CaScAlSiO$_6$ (C2) / r2SCAN / Ca RMS displacement per axis at 298 K: 0.086 Å / Sc RMS displacement per axis at 298 K: 0.065 Å / Al RMS displacement per axis at 298 K: 0.065 Å / Si RMS displacement per axis at 298 K: 0.061 Å / O RMS displacement per axis at 298 K: 0.079 Å
Sr$_2$MgIrO$_6$ (I4/m) / r2SCAN / Sr RMS displacement per axis at 298 K: 0.087 Å / Mg RMS displacement per axis at 298 K: 0.068 Å / Ir RMS displacement per axis at 298 K: 0.053 Å / O RMS displacement per axis at 298 K: 0.098 Å
Zn$_2$MnO$_4$ (P4$_3$22) / r2SCAN+U / Zn RMS displacement per axis at 298 K: 0.076 Å / Mn RMS displacement per axis at 298 K: 0.057 Å / O RMS displacement per axis at 298 K: 0.071 Å
D022 TiAl3 (I4/mmm) / r2SCAN / Ti RMS displacement per axis at 298 K: 0.060 Å / Al RMS displacement per axis at 298 K: 0.075 Å